DFT (LDA) run on tetragonal ZnCdGe₂As₄ (I4̄) finished: unit cell volume = 377.1 Å³, number of formula units Z = 2
PET-MAD-S 1.6 (machine-learned potential) run on B2 AgSc (Pm3̄m) finished: unit cell volume = 40.09 Å³, number of formula units Z = 1
DFT-r2SCAN run on trigonal K₂PdF₆ (potassium palladium fluoride) (P3̄m1) finished: unit cell volume = 130.2 Å³, number of atoms in the cell = 9
PET-MAD-S 1.6 (machine-learned potential) run on rhombohedral Zn₅SeTe₄ (R3m) finished: unit cell volume (hexagonal axes) = 820.5 Å³, number of formula units Z = 3
SevenNet-l3i5 (machine-learned potential) run on trigonal EuMn₂P₂ (europium manganese phosphide) (P3̄m1) finished: unit cell volume (Z = 1) = 85.73 Å³, volume per atom = 17.15 Å³
DFT-PBEsol run on monoclinic Ge₅As (C2/m) finished: unit cell volume (Z = 2) = 229.6 Å³
DFT-r2SCAN run on trigonal Cs₂Pd₉Pt₆Te₃₀ (cesium palladium platinum telluride) (P3̄1m) finished: unit cell volume = 1280 Å³, number of atoms in the cell = 47
optB88-vdW run on cubic ZrIr intermetallic (Pm3̄m) finished: unit cell volume (2 atoms) = 36.06 Å³
DFT-PBEsol run on tetragonal Co (I4/mmm) finished: unit cell volume = 21.07 Å³, number of atoms in the cell = 2
MACE-MPA-0 (machine-learned potential) run on tetragonal ZrPd₅In intermetallic (P4/mmm) finished: unit cell volume = 126.2 Å³, number of atoms in the cell = 7
DFT-r2SCAN run on Na3GaH6 (Cc) finished: unit cell volume = 560.4 Å³, number of formula units Z = 4
DFT-HSE06 run on hexagonal Ti₂NSb (P6₃/mmc) finished: unit cell volume = 114.0 Å³, number of formula units Z = 2